[r²SCAN] Nb6NiRu in I4/mmm: energy above hull = 102 meV/atom, cohesive energy = 6.28 eV/atom, states at Fermi level = 1.11 per eV per atom, unenhanced Sommerfeld coefficient = 20.88 mJ/(mol K²), density = 8.98 g/cm³
[r2SCAN+rVV10] monoclinic OsBr2Cl8 in No. 12: energy above hull = 30 meV/atom, cohesive energy = 2.41 eV/atom, states at Fermi level = 0.26 per eV per atom, unenhanced Sommerfeld coefficient = 6.7 mJ/(mol K²), density = 3.46 g/cm³, formation energy with spin-orbit coupling = -0.408 eV/atom
[r²SCAN] CuZrTiSe4 in Imma: energy above hull = 30 meV/atom, cohesive energy = 4.69 eV/atom, states at Fermi level = 0.40 per eV per atom, unenhanced Sommerfeld coefficient = 6.65 mJ/(mol K²), density = 5.55 g/cm³
[r²SCAN] tetragonal ScZr2NbO in No. 123: energy above hull = 109 meV/atom, cohesive energy = 6.12 eV/atom, states at Fermi level = 0.62 per eV per atom, unenhanced Sommerfeld coefficient = 7.30 mJ/(mol K²), density = 6.31 g/cm³
[r²SCAN] La3Pt4In4 in Immm: energy above hull = 0.0 meV/atom, cohesive energy = 5.04 eV/atom, states at Fermi level = 0.48 per eV per atom, unenhanced Sommerfeld coefficient = 12.5 mJ/(mol K²), density = 10.72 g/cm³, formation energy with spin-orbit coupling = -1.012 eV/atom
[r²SCAN] La2Cu3InGa4 in P-4m2: energy above hull = 15 meV/atom, cohesive energy = 3.85 eV/atom, states at Fermi level = 0.39 per eV per atom, unenhanced Sommerfeld coefficient = 9.2 mJ/(mol K²), density = 7.38 g/cm³
[r²SCAN] tetragonal Rh4Zn3Sn in No. 123: energy above hull = 0.0 meV/atom, cohesive energy = 4.21 eV/atom, states at Fermi level = 0.30 per eV per atom, unenhanced Sommerfeld coefficient = 5.68 mJ/(mol K²), density = 10.71 g/cm³, formation energy with spin-orbit coupling = -0.522 eV/atom
[r²SCAN] hexagonal LaNiZn4 in No. 187: energy above hull = 13 meV/atom, cohesive energy = 2.76 eV/atom, states at Fermi level = 0.54 per eV per atom, unenhanced Sommerfeld coefficient = 7.68 mJ/(mol K²), density = 7.50 g/cm³